Meep, on r2SCAN+rVV10 run on half-Heusler HfIrBi (space group F4̄3m) finished: dense-line contrast of the mask = 91.5 %, mask-induced best-focus difference between two pitches = 7.3 nm